Simulation summary

With r²SCAN+U, we obtain for Ga2UCl6 (P21/c) a conventional cell volume of 563.2 Å³ and a number of formula units Z of 2.
Calculations on ZrPd5Ag2 (I4/mmm, No. 139) with LAK yield a conventional cell volume of 279.5 Å³ and a number of atoms in the cell of 16.
With r2SCAN, we obtain for Cs2AgScF6 (Fm-3m) a conventional cell volume (Z = 4) of 721.6 Å³.
Calculations on GaAlAsSb (P3m1, No. 156) with optB88-vdW yield a conventional cell volume of 109.1 Å³ and a number of formula units Z of 1.
Calculations on GeAs2S (Pmn21) with r²SCAN+rVV10 yield a conventional cell volume of 179.2 Å³ and a number of formula units Z of 2.
With PBEsol, we obtain for Na3Hg2In3Te8 (P-4) a conventional cell volume (16 atoms) of 589.6 Å³.
With r²SCAN+rVV10, we obtain for Nb2S (P4/nmm, No. 129) a conventional cell volume of 103.0 Å³ and a number of formula units Z of 2.
With HSE06, we obtain for LaAg2Al3 (P6/mmm, No. 191) a conventional cell volume of 119.7 Å³ and a number of formula units Z of 1.
With r2SCAN, we obtain for SiCP2 (P21, No. 4) a conventional cell volume of 230.6 Å³, a number of atoms in the cell of 16 and a volume per atom of 14.42 Å³.
Calculations on TlAgF6 (P42/m, No. 84) with r2SCAN yield a conventional cell volume of 288.8 Å³ and a number of formula units Z of 2.
With r2SCAN, we obtain for AgZrF6 (P-1, No. 2) a conventional cell volume of 123.8 Å³, a number of atoms in the cell of 8 and a volume per atom of 15.47 Å³.
With r²SCAN+rVV10, we obtain for GaP3N6 (Pna21, No. 33) a conventional cell volume (Z = 4) of 441.6 Å³.
Calculations on ordered In0.5Al0.5P0.5Sb0.5 (R3m, No. 160) with SevenNet-l3i5 (machine-learned potential) yield a conventional cell volume (hexagonal axes) of 342.1 Å³, a number of atoms in the cell of 12 and a volume per atom of 28.51 Å³.
Calculations on SnGe6Si (P-42m, No. 111) with HSE06 yield a conventional cell volume of 191.2 Å³, a number of formula units Z of 1 and a volume per atom of 23.90 Å³.
With MACE-MPA-0 (machine-learned potential), we obtain for Ba2SrSn3O9 (P4/mmm, No. 123) a conventional cell volume of 215.8 Å³ and a number of formula units Z of 1.
Calculations on Li2TaNbO6 (R3, No. 146) with revPBE yield a conventional cell volume (hexagonal axes) of 335.0 Å³ and a number of formula units Z of 3.